Calculated properties

Tl4As3Bi (space group P-43m)
functional: PET-OMAD-S (machine-learned potential)
unit cell volume: 261.4 Å³
number of formula units Z: 1